Computed values

Crystal  Space group  Functional  Result
TaWMn4  P-3m1  r2SCAN  resistivity–mean free path product along the worst axis 32.5 ×10⁻¹⁶ Ω m²
Pd8AuBi2  Imm2  r2SCAN  resistivity–mean free path product along the worst axis 20.2 ×10⁻¹⁶ Ω m²
Ba2PtAu6Zn  C2/m  r2SCAN  resistivity–mean free path product along the worst axis 32.8 ×10⁻¹⁶ Ω m²
ScTiGe  P4/nmm  r2SCAN  resistivity–mean free path product along the worst axis 52.7 ×10⁻¹⁶ Ω m²
La5Si2Bi2  Cmce  r2SCAN+rVV10  resistivity–mean free path product along the worst axis 58.3 ×10⁻¹⁶ Ω m²; current spin polarization 44 %
V12Al3Ge  Pmmm  r2SCAN  resistivity–mean free path product along the worst axis 24.8 ×10⁻¹⁶ Ω m²
Sc2Zr4C3S3  C2/c  r2SCAN  resistivity–mean free path product along the worst axis 163 ×10⁻¹⁶ Ω m²
Sc8Ga2Sn  C2/m  r2SCAN  resistivity–mean free path product along the worst axis 37.0 ×10⁻¹⁶ Ω m²; current spin polarization 25 %
CuAuSe3  Pnma  r2SCAN  resistivity–mean free path product along the worst axis 195 ×10⁻¹⁶ Ω m²
RbCuCoSe3  P21/m  r2SCAN  resistivity–mean free path product along the worst axis 639 ×10⁻¹⁶ Ω m²
Rh8Ir2Pt  C2/m  r2SCAN  resistivity–mean free path product along the worst axis 5.20 ×10⁻¹⁶ Ω m²
Sr2Pd3GeSb4  P-4m2  r2SCAN  resistivity–mean free path product along the worst axis 91.7 ×10⁻¹⁶ Ω m²
ErRh2Si2  I4/mmm  r2SCAN  resistivity–mean free path product along the worst axis 19.0 ×10⁻¹⁶ Ω m²
TiV2Se6  C2/m  r2SCAN+rVV10  resistivity–mean free path product along the worst axis 909 ×10⁻¹⁶ Ω m²; current spin polarization -37 %
CaPt2Zn9  I41/amd  r2SCAN  resistivity–mean free path product along the worst axis 16.8 ×10⁻¹⁶ Ω m²
SrLa2SbN  P4/mmm  r2SCAN+rVV10  resistivity–mean free path product along the worst axis 14.8 ×10⁻¹⁶ Ω m²
ScHfPt2  Cmcm  r2SCAN  resistivity–mean free path product along the worst axis 43.9 ×10⁻¹⁶ Ω m²
Sc4RhAu2Zn  R-3m  r2SCAN  resistivity–mean free path product along the worst axis 15.8 ×10⁻¹⁶ Ω m²
MoCr5  Cmmm  r2SCAN  resistivity–mean free path product along the worst axis 43.1 ×10⁻¹⁶ Ω m²
Ti3Rh2IrGa3  P-62m  r2SCAN  resistivity–mean free path product along the worst axis 50.3 ×10⁻¹⁶ Ω m²; current spin polarization 7 %
ZrWAl  R-3m  r2SCAN  resistivity–mean free path product along the worst axis 35.2 ×10⁻¹⁶ Ω m²; current spin polarization 15 %
Ac3GeSe2  Immm  r2SCAN+rVV10  resistivity–mean free path product along the worst axis 34.0 ×10⁻¹⁶ Ω m²
Ba3Y2TcO9  P-3m1  r2SCAN  resistivity–mean free path product along the worst axis 955 ×10⁻¹⁶ Ω m²; current spin polarization 100 %
Sc3PtAg2  P4/mmm  r2SCAN  resistivity–mean free path product along the worst axis 13.5 ×10⁻¹⁶ Ω m²